Calculated properties

- InHgMg<sub>4</sub> (P4/mmm): r2SCAN meta-GGA volume of the unit cell (Z = 1) 132.6 Å³, volume per atom 22.10 Å³
- NiInCo<sub>4</sub> (P-6m2): PET-OMat-S (machine-learned potential) unit-cell volume 76.63 Å³, number of atoms in the cell 6